Calculated properties

## ordered Si0.5Ge0.5 (No. 115)
PET-OMAD-S (machine-learned potential) results
conventional cell volume: 170.0 Å³
number of atoms in the cell: 8

## BaYbPBr (No. 160)
DFT-PBE results
conventional cell volume (hexagonal axes): 385.7 Å³
number of atoms in the cell: 12

## CaZnO2 (I41/amd)
DFT-PBEsol results
conventional cell volume (16 atoms): 187.9 Å³

## HgZn3Se3Te (Pmm2)
HISS results
conventional cell volume: 204.5 Å³
number of formula units Z: 1